Hf-Cr-Pt compound Hf3CrPt12 (P4/mmm)
functional: r2SCAN
V/N: 15.8 Å³ per atom

V-Fe-Rh compound V4FeRh4 (I4/mmm)
functional: r2SCAN
bulk modulus: 224 GPa